First-principles data

[r2SCAN+rVV10] Ga4Bi3As (space group P-43m): centroid of the occupied Bi 6p PDOS (EF = 0) = -2.91 eV, number of electrons in occupied 4s states per As atom = 1.5, centroid of the occupied As 4s PDOS (EF = 0) = -11.55 eV, number of electrons in occupied 4p states per As atom = 3.5, centroid of the occupied As 4p PDOS (EF = 0) = -3.67 eV
[r2SCAN+U+rVV10] TlCr2Br6 (space group #162): centroid of the occupied Br 4p PDOS (EF = 0) = -3.63 eV
[r2SCAN+rVV10] RbNiNpS3 (space group #11): centroid of the occupied Np 5f PDOS (EF = 0) = -1.05 eV, number of electrons in occupied 3p states per S atom = 4.7, centroid of the occupied S 3p PDOS (EF = 0) = -3.42 eV
[r²SCAN] BaLaCo4As4 (space group #123): centroid of the occupied Co 3d PDOS (EF = 0) = -1.95 eV, number of electrons in occupied 4s states per As atom = 1.6, centroid of the occupied As 4s PDOS (EF = 0) = -11.77 eV, number of electrons in occupied 4p states per As atom = 3.9, centroid of the occupied As 4p PDOS (EF = 0) = -4.05 eV